{"compound": "cubic intermetallic LiTaCoGa", "space_group": "F-43m, No. 216", "method": "DFT (PBE)", "ΔEf [eV/atom]": -0.1}
{"compound": "rhombohedral Al4C3", "space_group": "R-3m", "system": "at 8 GPa", "method": "hybrid DFT (HSE06)", "calculated band-gap energy [eV]": 2.2, "measured": "Al4C3 (R-3m) at ambient pressure: band gap = 2.0 eV (approximate value)"}
{"compound": "hexagonal potassium mercury selenide K6HgSe4", "space_group": "P63mc, No. 186", "method": "r2SCAN, of the electrons alone, at long wavelengths", "birefringence Δn": 0.032, "real part of the refractive index": 1.965}
{"compound": "rhombohedral KYF2I2", "space_group": "R3m, No. 160", "system": "2D sheet, thickness of 2 layers", "method": "PBE+D3(BJ)", "cleaving energy [J m-2]": 0.8}